a-Si0.7Hf0.3O2/4H-SiC insulator-semiconductor interface by dielectric-dependent PBE0 (remark: a learned potential made the glass) -> computed insulator gap 8.45 eV
amorphous Hf0.7Ca0.3O1.7 on GaN by dielectric-dependent PBE0 (remark: a learned potential made the glass) -> computed insulator gap 6.32 eV
a-Si0.8Ti0.2O2/Ge insulator-semiconductor interface by dielectric-dependent PBE0 (remark: a learned potential made the glass; this method failed its lab check) -> computed insulator gap 7.758 eV
a-Hf2Ta2O9/4H-SiC insulator-semiconductor interface by dielectric-dependent PBE0 (remark: a learned potential made the glass) -> computed insulator gap 5.877 eV
a-Sc0.9Sr0.1O1.45/4H-SiC insulator-semiconductor interface by dielectric-dependent PBE0 (remark: a learned potential made the glass) -> computed insulator gap 5.912 eV